{"compound": "MgCd3Te4", "space_group": "P21/m", "method": "MACE-MPA-0 (machine-learned potential)", "volume of the conventional unit cell (16 atoms) [Å³]": 469.1}
{"compound": "NbSi4C5", "space_group": "P3m1", "method": "PET-OMat-S (machine-learned potential)", "volume of the conventional unit cell (10 atoms) [Å³]": 112.7}
{"compound": "LaGdGeN2O2", "space_group": "P3m1, No. 156", "method": "r2SCAN", "volume of the conventional unit cell (7 atoms) [Å³]": 121.1}
{"compound": "MoPdNi4", "space_group": "F-43m, No. 216", "method": "r2SCAN", "volume of the conventional unit cell [Å³]": 283.5, "number of formula units Z": 4}